compound	symmetry	functional	result
K2VI5Br	I4mm	PBEsol+DMFT	coefficient of the T-linear term in the electronic heat capacity 91.71 mJ/(mol K²)
Ba2BiZrO6	P-1, #2	r2SCAN	formation energy relative to the convex hull 56 meV per atom; cohesive energy (E_coh) 5.65 eV per atom; density of states at the Fermi level 0.25 per eV per atom; bare Sommerfeld coefficient 5.9 mJ/(mol K²); ρ 7.08 g/cm³; E_form (SOC) -2.690 eV per atom